1. glassy Co₀.₇₂B₀.₂₃Ta₀.₀₅: r2SCAN (remark: a learned potential made the glass) density 9.07 g/cm3